formula; space group; functional; result
monoclinic NaPu(PO₄)₂; C2/m; r²SCAN; "conventional cell volume (24 atoms) 345.6 Å³; volume per atom 14.40 Å³"
GeSb2O5; Pnma; r2SCAN+rVV10; "conventional cell volume 429.4 Å³; number of atoms in the cell 32"
tetragonal CsGaF₄; P4/mmm; PBEsol; conventional cell volume (Z = 1) 97.34 Å³
orthorhombic Y₄ON; F222; SevenNet-0 (machine-learned potential); "conventional cell volume (Z = 4) 488.2 Å³; volume per atom 20.34 Å³"